Calculations on LiAgTiO3 (space group C2/m) (gap: HSE06, wavelength: 589, thickness: 500) with r²SCAN with independent particles and HSE06's gap, at 589 nm yield a refractive index at 589 nm, if that lies below the direct gap of 2.46 and a birefringence at 589 nm, if that lies below the direct gap of 0.080.